[VASP (PBE+U)] Be–As in GaN: Et − Ev = 0.9793 eV, temperature of the DLTS peak = 476 K, photoluminescence (PL) transition energy = 2.01 eV, Cn,rad = 1.14 10⁻¹³ cm³/s
[VASP (PBE+U)] Al₁Ga₁₉In₁₆N₃₆ (30 nm thick) with Li-O defects: Et − Ev = 0.7191 eV, energy barrier for electron capture = 0.148 eV, log₁₀ of the Shockley-Read-Hall (SRH) carrier lifetime = -7.64 s